formula  space group  method  main component Vzz of the EFG tensor at As [×10²¹ V/m²]  As quadrupolar asymmetry parameter ηQ  magnitude of e²qQ/h at the As site [MHz]  highest nuclear quadrupole resonance frequency of arsenic [MHz]  main component Vzz of the EFG tensor at N [×10²¹ V/m²]  N quadrupolar asymmetry parameter ηQ
Sc8As3NS3  R-3m, no. 166  r²SCAN  -1.71  0.77  12.8  7.03  -0.29  0.00